Simulation summary

W6Fe7 [R-3m], (0001) surface / RPBE (remark: on the W side of (0001), next to Fe and W) / RPBE dissociative adsorption energy of H2 (adjacent fragments) -1.31 eV